Computed values

Calculations on the tantalum vanadium iridium oxide TaVIr₂O₈ (Immm) with r²SCAN yield a longest Ir bond length in the first coordination shell of 2.009 Å.